Calculations on SrTe3 (Cmcm, #63) with r2SCAN+rVV10 yield a unit cell volume (16 atoms) of 532.2 Å³.

With r2SCAN, we obtain for C15 Cr2Ti a unit cell volume (Z = 8) of 317.8 Å³ and a volume per atom of 13.24 Å³.

Calculations on silver(I) nitrate (AgNO3) (R-3c, #167) with HSEsol yield a unit cell volume (hexagonal axes, Z = 6) of 390.0 Å³.

With PBE, we obtain for MgPbSe2 (P3m1, #156) a unit cell volume (4 atoms) of 132.0 Å³.

With MEAM (force field), we obtain for CoFe2 (I4/mmm, #139) a unit cell volume of 69.88 Å³, a number of formula units Z of 2 and a volume per atom of 11.65 Å³.

With optB88-vdW, we obtain for δ3-molybdenum mononitride a unit cell volume (Z = 8) of 163.8 Å³.

With r2SCAN+rVV10, we obtain for Ba9Zn8C48 (P-6m2) a unit cell volume (65 atoms) of 981.5 Å³.

With PBEsol, we obtain for MnCoPdNi (Pmm2) a unit cell volume of 48.79 Å³, a number of formula units Z of 1 and a volume per atom of 12.20 Å³.

With r2SCAN, we obtain for L21 AlPd2Zr a unit cell volume (Z = 4) of 265.0 Å³.

With HSE06, we obtain for Cu4InRe (F-43m, #216) a unit cell volume (24 atoms) of 324.2 Å³ and a volume per atom of 13.51 Å³.

With r2SCAN+rVV10, we obtain for ZrNi6Si4 (P-6m2) a unit cell volume (11 atoms) of 131.4 Å³ and a volume per atom of 11.95 Å³.

Calculations on tin(II) selenide (SnSe) (P-3m1, #164) with vdW-DF-cx yield a unit cell volume of 115.2 Å³ and a number of atoms in the cell of 4.

With PET-OMat-S (machine-learned potential), we obtain for Co2GePt2Si3 (Pm, #6) a unit cell volume (8 atoms) of 110.8 Å³.

With PBE, we obtain for orthorhombic yttrium orthocobaltite a unit cell volume (Z = 4) of 209.5 Å³.

Calculations on Ag2CuS2TaTe2 (Cmm2, #35) with LDA yield a unit cell volume of 402.4 Å³ and a number of atoms in the cell of 16.

With LDA, we obtain for La2Se3 (P21/m) a unit cell volume of 310.4 Å³, a number of atoms in the cell of 10 and a volume per atom of 31.04 Å³.

Calculations on O7SbSc3 (C222_1, #20) with r2SCAN yield a unit cell volume of 506.0 Å³, a number of formula units Z of 4 and a volume per atom of 11.50 Å³.

Calculations on HHoS (P-6m2, #187) with SevenNet-l3i5 (machine-learned potential) yield a unit cell volume of 44.71 Å³ and a number of atoms in the cell of 3.

Calculations on CoF6GaTl (C2, #5) with r2SCAN+U yield a unit cell volume of 292.3 Å³, a number of formula units Z of 2 and a volume per atom of 16.24 Å³.

Calculations on BeLa3S7Sc (P6_3, #173) with HSE06 yield a unit cell volume (Z = 2) of 552.2 Å³.

Calculations on Al3Hf2Mo (R-3m, #166) with PET-OMat-S (machine-learned potential) yield a unit cell volume (hexagonal axes) of 316.6 Å³ and a number of atoms in the cell of 18.

Calculations on BaCuGe2 (R-3m, #166) with r2SCAN yield a unit cell volume (hexagonal axes) of 274.7 Å³, a number of atoms in the cell of 12 and a volume per atom of 22.89 Å³.

With PBEsol, we obtain for Ca2La4NOSn2 (I4/mmm, #139) a unit cell volume (Z = 2) of 487.1 Å³.

Calculations on CaCuMnSe4Zn (P3m1, #156) with r2SCAN yield a unit cell volume of 560.9 Å³ and a number of atoms in the cell of 24.